First-principles data

According to r²SCAN with HSE06's shift, melt-quenched amorphous Te₄₅Sb₃₁Se₂₄ (remark: a learned potential made the glass; this method failed a lab check: Tauc gap, between like materials) has a calculated Tauc optical gap of 0.827 eV.